Y7GeS5 (Cmcm) | HSE | computed E_g 0.0 eV
IBr3 (P-1), at 1 GPa | r2SCAN+D3(BJ) (remark: doubtful) | electron band mass 0.33 m_e
SrSn₂ (R3̄m, #166) | r²SCAN (remark: metallic, and in good metals electrons carry most of the heat) | ratio of bulk to shear moduli (K/G) 1.39 | longitudinal sound velocity 3.79 km/s | transverse wave speed c_T 2.30 km/s | mean sound speed 2.54 km/s | θ_Debye 232 K | minimum lattice thermal conductivity 0.44 W m-1 K-1
LiSbTe2 (R-3m) | PET-OMAD-S+D3(BJ) (machine-learned potential) (remark: without LO-TO splitting) | highest-frequency Γ mode without LO–TO splitting 269 cm-1
ordered Mg₀.₂₅Hg₀.₇₅S (C2/m, #12) | GGA-PBEsol (remark: doubtful) | orientationally averaged electronic relative permittivity ε_r,∞ 11.66 | static refractive index n(0) averaged over directions 3.414
K₃Bi₂V₃O₁₂ (C2/c, #15) | derived from HSE06, and from the study of self-trapping (r2SCAN, with the carrier's self-interaction removed), with any spin-orbit correction | computed E_g (incl. any SOC shift) − small electron polaron level depth 1.97 eV
Ti₂C (P3̄m1, #164) | DFT-LDA | frequency of the lowest Γ-point optical mode (negative values denote imaginary frequencies) 265.0 cm-1
Y4GaN5 (Immm) | GGA-PBEsol | speed of sound (shear waves, polycrystal) 3.722 km/s | θ_D from the mean sound velocity 519.3 K